When tetragonal Al2Rh4FeIn (space group P4/mmm, No. 123) is calculated with DFT-PBEsol (remark: not the ground state), the unit cell volume (8 atoms) is 111.5 Å³.

We ran DFT (r2SCAN) on tetragonal PdRh2Ti3 (space group P4/mmm, No. 123) and found that its unit cell volume is 90.48 Å³, its number of formula units Z is 1 and its volume per atom is 15.08 Å³.

We ran PET-OMat-S (machine-learned potential) on rhombohedral InCd2SbO6 (space group R3, No. 146) and found that its unit cell volume (hexagonal axes, Z = 3) is 392.9 Å³.

We ran DFT (r2SCAN) on cubic ZrY3Te4 (space group Pm-3m, No. 221) and found that its unit cell volume (Z = 1) is 229.6 Å³ and its volume per atom is 28.70 Å³.

When senarmontite (antimony trioxide) is calculated with DFT-PBE, the unit cell volume is 1550 Å³ and the number of formula units Z is 16.

We ran PBE+D3(BJ) on Sb2Te3 (space group R-3m) and found that its unit cell volume (hexagonal axes, 15 atoms) is 472.1 Å³ and its volume per atom is 31.47 Å³.

When tetragonal Bi2Y3Te (space group I4/mmm, No. 139) is calculated with DFT (r2SCAN), the unit cell volume is 370.1 Å³ and the number of atoms in the cell is 12.

We ran DFT (r2SCAN) on monoclinic Ti2MoHf3N6 (space group C2/m, No. 12) and found that its unit cell volume is 256.7 Å³ and its number of atoms in the cell is 24.

When monoclinic sodium ditungstate (space group P2_1, No. 4) is calculated with DFT (r2SCAN), the unit cell volume (Z = 4) is 544.7 Å³ and the volume per atom is 12.38 Å³.

We ran DFT-PBE on orthorhombic GaIn2As3 (space group F222, No. 22) and found that its unit cell volume (Z = 4) is 663.0 Å³.

When rhombohedral GaRe2C (space group R3m, No. 160) is calculated with hybrid DFT (HSE06), the unit cell volume (hexagonal axes, 12 atoms) is 147.6 Å³.

We ran r²SCAN+rVV10 on tetragonal Cu2Bi2SrO4Se2 (space group I4/mmm, No. 139) and found that its unit cell volume (22 atoms) is 394.2 Å³.

When LiSrWF8 (space group I-4) is calculated with r²SCAN+U, the unit cell volume is 289.5 Å³ and the number of formula units Z is 2.

We ran DFT-PBEsol on hexagonal PdAu4Ag (space group P-6m2, No. 187) and found that its unit cell volume (6 atoms) is 101.9 Å³.

We ran DFT (r2SCAN) on orthorhombic Al8Cu3Ru (space group C222, No. 21) and found that its unit cell volume (24 atoms) is 353.3 Å³.

When monoclinic Ga3InTeSeS2 (space group Cm, No. 8) is calculated with PBEsol+D3(BJ), the unit cell volume (16 atoms) is 392.8 Å³.

We ran DFT-PBEsol on orthorhombic SnCdZn3Ag3 (space group Pmm2, No. 25) and found that its unit cell volume (Z = 1) is 142.7 Å³ and its volume per atom is 17.83 Å³.

We ran hybrid DFT (HSE06) on tetragonal TcBa2O4 (space group I4/mmm, No. 139) and found that its unit cell volume is 215.5 Å³ and its number of atoms in the cell is 14.

When tetragonal TlRbIBr (space group P4/mmm, No. 123) is calculated with r²SCAN+rVV10, the unit cell volume (Z = 1) is 167.9 Å³.

We ran MACE-MPA-0 (machine-learned potential) on orthorhombic aluminum monoxide (space group Immm, No. 71) and found that its unit cell volume (Z = 4) is 100.4 Å³.

When monoclinic Ir3RuSi8 (space group C2/m, No. 12) is calculated with r²SCAN+rVV10, the unit cell volume is 361.8 Å³, the number of formula units Z is 2 and the volume per atom is 15.08 Å³.

We ran DFT-PBEsol on tetragonal SnSrAg2Se4 (space group I-42m, No. 121) and found that its unit cell volume is 415.5 Å³ and its number of atoms in the cell is 16.

We ran DFT (r2SCAN) on tetragonal CuNpPO (space group P4/nmm, No. 129) and found that its unit cell volume (Z = 2) is 118.2 Å³.

When Fe6Cu3PdRu2 (space group P4/mmm) is calculated with DFT-PBEsol, the unit cell volume (12 atoms) is 142.5 Å³.

We ran DFT (r2SCAN) on rhombohedral CoFe3Lu2 (space group R-3m, No. 166) and found that its unit cell volume (hexagonal axes) is 278.1 Å³ and its number of atoms in the cell is 18.

We ran DFT (r2SCAN) on InGaW6Te6 (space group P-6) and found that its unit cell volume is 362.9 Å³ and its number of formula units Z is 1.

When Cu6Zn3Al (space group P21/m) is calculated with DFT (r2SCAN), the unit cell volume is 246.4 Å³ and the number of atoms in the cell is 20.

When PbHgF6 (space group R-3) is calculated with DFT (r2SCAN), the unit cell volume (hexagonal axes) is 383.3 Å³ and the number of atoms in the cell is 24.

We ran DFT (r2SCAN) on MgBeZn2Te4 (space group R3m) and found that its unit cell volume (hexagonal axes) is 679.7 Å³ and its number of atoms in the cell is 24.

When monoclinic Cd2Si2PSb2As (space group C2, No. 5) is calculated with MACE-MPA-0 (machine-learned potential), the unit cell volume (16 atoms) is 430.9 Å³.

When triclinic TiHfAuO5 (space group P-1, No. 2) is calculated with hybrid DFT (HSE06), the unit cell volume is 410.2 Å³ and the number of atoms in the cell is 32.

When monoclinic Fe22Ni7O40 (space group P2, No. 3) is calculated with r²SCAN+U, the unit cell volume is 732.1 Å³ and the number of atoms in the cell is 69.